Computed values

CsLiCd₃O₄ (space group P2₁/m) / r2SCAN / V/N: 16.1 Å³/atom
TlAuS₂ (space group I-42d) / r2SCAN+rVV10 / V/N: 25.0 Å³/atom
NbOCl₂ (space group C2), gap: HSE06, wavelength: 468, thickness: 500 / an independent-particle absorption spectrum (r2SCAN+rVV10, shifted to HSE06's gap) / calculated absorption onset offset E_onset − Eg: 0.20 eV / index of refraction at 468 nm: 2.56 / birefringence at 468 nm: 0.928
rock-salt CsF / PBEsol / polycrystalline shear modulus in the Voigt-Reuss-Hill approximation: 10.94 GPa / modulus of elasticity (Hill average): 28.80 GPa / elastic modulus C11: 50.41 GPa / elastic modulus C12: 13.89 GPa / elastic modulus C44: 7.67 GPa [experiment: shear modulus = 9.61 GPa (NaCl structure, polycrystal, 298 K, Voigt-Reuss-Hill average of single-crystal constants, from single-crystal elastic constants), Young's modulus = 25.41 GPa (NaCl structure, polycrystal, 298 K, Voigt-Reuss-Hill average of single-crystal constants, from single-crystal elastic constants), C11 = 50.8 GPa (300 K), C12 = 12.45 GPa (300 K), C44 = 8 GPa (rocksalt, 298 K, room-temperature data)]
Ti₂W (space group P-3m1) / anisotropic Eliashberg theory in PBEsol / anisotropic Eliashberg Tc: 12.5 K
CsClO3 (space group R3m) / HSE06 / calculated energy gap: 6.98 eV
NaAgMoO₄ (space group Imma) / r2SCAN / G: 21.7 GPa / Young's modulus: 59 GPa
Rb₄CdP₂ (space group R-3m) / r2SCAN+rVV10 / total magnetic moment per atom: 0.00 μB per atom